First-principles data

With r2SCAN, we obtain for orthorhombic BaZn2 (space group Imma) an imaginary part of the interband dielectric function at 3 eV of 11 and an imaginary part of the interband dielectric function at 5 eV of 3.8.

With r2SCAN, we obtain for orthorhombic In2Pt2RhZnZr3 (space group Amm2) an imaginary part of the interband dielectric function at 0.5 eV of 61, an imaginary part of the interband dielectric function at 0.75 eV of 35, an imaginary part of the interband dielectric function at 1 eV of 23, an imaginary part of the interband dielectric function at 1.25 eV of 13, an imaginary part of the interband dielectric function at 1.5 eV of 19 and an imaginary part of the interband dielectric function at 2 eV of 25.

Calculations on tetragonal Pd5SnZr (space group P4/mmm) with r2SCAN yield an imaginary part of the interband dielectric function at 0.5 eV of 5.5, an imaginary part of the interband dielectric function at 0.75 eV of 22, an imaginary part of the interband dielectric function at 1 eV of 27, an imaginary part of the interband dielectric function at 1.25 eV of 29, an imaginary part of the interband dielectric function at 1.5 eV of 34 and an imaginary part of the interband dielectric function at 2 eV of 39.

With r2SCAN, we obtain for orthorhombic Al5Mg (space group Amm2) an imaginary part of the interband dielectric function at 3 eV of 4.7 and an imaginary part of the interband dielectric function at 5 eV of 1.0.

With r2SCAN, we obtain for tetragonal Al4FeNi3 (space group P4/mmm) an imaginary part of the interband dielectric function at 3 eV of 11 and an imaginary part of the interband dielectric function at 5 eV of 9.0.

With r2SCAN, we obtain for W5RhIr6 (space group Immm) an imaginary part of the interband dielectric function at 0.5 eV of 114, an imaginary part of the interband dielectric function at 0.75 eV of 89, an imaginary part of the interband dielectric function at 1 eV of 67, an imaginary part of the interband dielectric function at 1.25 eV of 47, an imaginary part of the interband dielectric function at 1.5 eV of 43 and an imaginary part of the interband dielectric function at 2 eV of 37.

With r2SCAN, we obtain for Sc3Cu3GeSi2 (space group P-62m) an imaginary part of the interband dielectric function at 0.5 eV of 13, an imaginary part of the interband dielectric function at 0.75 eV of 20, an imaginary part of the interband dielectric function at 1 eV of 30, an imaginary part of the interband dielectric function at 1.25 eV of 26, an imaginary part of the interband dielectric function at 1.5 eV of 24 and an imaginary part of the interband dielectric function at 2 eV of 20.

Calculations on monoclinic C2Hf4O (space group C2/m) with r2SCAN yield an imaginary part of the interband dielectric function at 0.5 eV of 23, an imaginary part of the interband dielectric function at 0.75 eV of 25, an imaginary part of the interband dielectric function at 1 eV of 20, an imaginary part of the interband dielectric function at 1.25 eV of 16, an imaginary part of the interband dielectric function at 1.5 eV of 17 and an imaginary part of the interband dielectric function at 2 eV of 16.

Calculations on AgTe2S4 (space group C2/m) with r²SCAN+rVV10 yield an imaginary part of the interband dielectric function at 0.5 eV of 2.7, an imaginary part of the interband dielectric function at 0.75 eV of 3.4, an imaginary part of the interband dielectric function at 1 eV of 4.0, an imaginary part of the interband dielectric function at 1.25 eV of 6.9, an imaginary part of the interband dielectric function at 1.5 eV of 8.9 and an imaginary part of the interband dielectric function at 2 eV of 14.

With r2SCAN, we obtain for tetragonal AsHNiSr (space group P4/nmm) an imaginary part of the interband dielectric function at 3 eV of 3.8 and an imaginary part of the interband dielectric function at 5 eV of 5.1.

With r2SCAN, we obtain for tetragonal Au4Ta (space group I4/mmm) an imaginary part of the interband dielectric function at 3 eV of 13 and an imaginary part of the interband dielectric function at 5 eV of 5.6.

With r²SCAN+rVV10, we obtain for monoclinic As2La4PS (space group P2/m) an imaginary part of the interband dielectric function at 0.5 eV of 1.1, an imaginary part of the interband dielectric function at 0.75 eV of 0.35, an imaginary part of the interband dielectric function at 1 eV of 0.23, an imaginary part of the interband dielectric function at 1.25 eV of 0.36, an imaginary part of the interband dielectric function at 1.5 eV of 1.5 and an imaginary part of the interband dielectric function at 2 eV of 6.1.

Calculations on orthorhombic Al10CaRu2 (space group Cmcm) with r2SCAN yield an imaginary part of the interband dielectric function at 3 eV of 20 and an imaginary part of the interband dielectric function at 5 eV of 10.

With r2SCAN, we obtain for rhombohedral Ga4IrLaRh2 (space group R-3m) an imaginary part of the interband dielectric function at 3 eV of 11 and an imaginary part of the interband dielectric function at 5 eV of 7.5.

Calculations on CoPd2Se6 (space group C2/m) with r²SCAN+rVV10 yield an imaginary part of the interband dielectric function at 3 eV of 13 and an imaginary part of the interband dielectric function at 5 eV of 4.6.

Calculations on tetragonal LaPt3Sn (space group I4mm) with r2SCAN yield an imaginary part of the interband dielectric function at 0.5 eV of 55, an imaginary part of the interband dielectric function at 0.75 eV of 37, an imaginary part of the interband dielectric function at 1 eV of 35, an imaginary part of the interband dielectric function at 1.25 eV of 36, an imaginary part of the interband dielectric function at 1.5 eV of 27 and an imaginary part of the interband dielectric function at 2 eV of 21.

With r2SCAN, we obtain for La3Cu3Al8 (space group Immm) an imaginary part of the interband dielectric function at 3 eV of 14 and an imaginary part of the interband dielectric function at 5 eV of 8.2.

Calculations on Sr3Pt4Zn7 (space group C2/m) with r2SCAN yield an imaginary part of the interband dielectric function at 3 eV of 9.9 and an imaginary part of the interband dielectric function at 5 eV of 4.0.

Calculations on tetragonal Hf4ScZr4 (space group I4/mmm) with r2SCAN yield an imaginary part of the interband dielectric function at 3 eV of 12 and an imaginary part of the interband dielectric function at 5 eV of 7.7.

With r2SCAN, we obtain for Na3CuAs3 (space group C2/m) an imaginary part of the interband dielectric function at 0.5 eV of 15, an imaginary part of the interband dielectric function at 0.75 eV of 9.4, an imaginary part of the interband dielectric function at 1 eV of 4.3, an imaginary part of the interband dielectric function at 1.25 eV of 2.7, an imaginary part of the interband dielectric function at 1.5 eV of 3.8 and an imaginary part of the interband dielectric function at 2 eV of 8.9.

Calculations on hexagonal hafnium nitride (space group P63/mmc) with r2SCAN yield an imaginary part of the interband dielectric function at 3 eV of 7.9 and an imaginary part of the interband dielectric function at 5 eV of 6.6.

With r2SCAN, we obtain for orthorhombic GeIr2Zr (space group Cmcm) an imaginary part of the interband dielectric function at 0.5 eV of 49, an imaginary part of the interband dielectric function at 0.75 eV of 40, an imaginary part of the interband dielectric function at 1 eV of 30, an imaginary part of the interband dielectric function at 1.25 eV of 24, an imaginary part of the interband dielectric function at 1.5 eV of 23 and an imaginary part of the interband dielectric function at 2 eV of 23.

Calculations on orthorhombic Al2PdZr (space group Pnma) with r2SCAN yield an imaginary part of the interband dielectric function at 0.5 eV of 42, an imaginary part of the interband dielectric function at 0.75 eV of 32, an imaginary part of the interband dielectric function at 1 eV of 34, an imaginary part of the interband dielectric function at 1.25 eV of 35, an imaginary part of the interband dielectric function at 1.5 eV of 33 and an imaginary part of the interband dielectric function at 2 eV of 26.

With r2SCAN, we obtain for tetragonal Pd9WZn2 (space group P4/mmm) an imaginary part of the interband dielectric function at 3 eV of 18 and an imaginary part of the interband dielectric function at 5 eV of 5.9.

Calculations on Ca2Ir3O8 (space group R-3m) with r2SCAN yield an imaginary part of the interband dielectric function at 3 eV of 1.1 and an imaginary part of the interband dielectric function at 5 eV of 2.0.

With r2SCAN, we obtain for tetragonal FePdTi2 (space group P4/mmm) an imaginary part of the interband dielectric function at 0.5 eV of 90, an imaginary part of the interband dielectric function at 0.75 eV of 60, an imaginary part of the interband dielectric function at 1 eV of 40, an imaginary part of the interband dielectric function at 1.25 eV of 26, an imaginary part of the interband dielectric function at 1.5 eV of 18 and an imaginary part of the interband dielectric function at 2 eV of 18.

With r2SCAN, we obtain for cubic Co4IrTi (space group F-43m) an imaginary part of the interband dielectric function at 0.5 eV of 135, an imaginary part of the interband dielectric function at 0.75 eV of 88, an imaginary part of the interband dielectric function at 1 eV of 70, an imaginary part of the interband dielectric function at 1.25 eV of 39, an imaginary part of the interband dielectric function at 1.5 eV of 45 and an imaginary part of the interband dielectric function at 2 eV of 27.

Calculations on orthorhombic As2NbPd (space group Pnma) with r2SCAN yield an imaginary part of the interband dielectric function at 3 eV of 17 and an imaginary part of the interband dielectric function at 5 eV of 12.

With r2SCAN, we obtain for rhombohedral CoFeN2 (space group R3m) an imaginary part of the interband dielectric function at 0.5 eV of 48, an imaginary part of the interband dielectric function at 0.75 eV of 31, an imaginary part of the interband dielectric function at 1 eV of 38, an imaginary part of the interband dielectric function at 1.25 eV of 26, an imaginary part of the interband dielectric function at 1.5 eV of 25 and an imaginary part of the interband dielectric function at 2 eV of 21.

Calculations on rhombohedral Au4MgSc2Zn (space group R-3m) with r2SCAN yield an imaginary part of the interband dielectric function at 0.5 eV of 118, an imaginary part of the interband dielectric function at 0.75 eV of 55, an imaginary part of the interband dielectric function at 1 eV of 24, an imaginary part of the interband dielectric function at 1.25 eV of 12, an imaginary part of the interband dielectric function at 1.5 eV of 7.7 and an imaginary part of the interband dielectric function at 2 eV of 5.5.

Calculations on monoclinic Al3Ba2Pd2 (space group C2/m) with r2SCAN yield an imaginary part of the interband dielectric function at 3 eV of 9.0 and an imaginary part of the interband dielectric function at 5 eV of 4.8.

With r2SCAN, we obtain for LaYC3 (space group I213) an imaginary part of the interband dielectric function at 0.5 eV of 59, an imaginary part of the interband dielectric function at 0.75 eV of 50, an imaginary part of the interband dielectric function at 1 eV of 41, an imaginary part of the interband dielectric function at 1.25 eV of 35, an imaginary part of the interband dielectric function at 1.5 eV of 18 and an imaginary part of the interband dielectric function at 2 eV of 5.9.